compound & theory & remark & metal work function after separation from the dielectric [eV] & unrelaxed work of separation [J/m^2] \\
\hline
crystalline Y on an amorphous HfO2 substrate, with 4.5 O/nm² at the interface & r²SCAN & a learned potential made the glass & 3.227 & 4.338 \\